Calculated properties

C15 Zn$_2$Hf (space group Fd$\bar{3}$m) was studied in DFT (r2SCAN), where its unit cell volume (24 atoms) equals 387.4 Å³.